Calculated properties

When ilmenite CdSnO<sub>3</sub> is calculated with PBE, the unit cell volume (hexagonal axes) is 414.7 Å³ and the number of formula units Z is 6. We ran PBEsol on Fe6AlGaSi4 (I4/mmm) and found that its cell volume V is 253.9 Å³, its number of formula units Z is 2 and its volume per atom is 10.58 Å³.